DFT results

When BiAu5Ba6 in Immm is calculated with r²SCAN, the Fermi-level density of states is 0.73 per eV per atom.